Simulation summary

| compound | space group | functional | energy above the convex hull [meV atom⁻¹] | cohesive energy (E_coh) [eV/atom] | density of states at the Fermi energy [per eV per atom] | γ_band [mJ/(mol K²)] | volumetric mass density [g cm⁻³] | ΔEf with SOC [eV/atom] |
|---|---|---|---|---|---|---|---|---|
| RbEuGaTe3 | Cmcm | r2SCAN+rVV10 | 47 | 3.47 | 0.45 | 6.42 | 5.22 | -1.173 |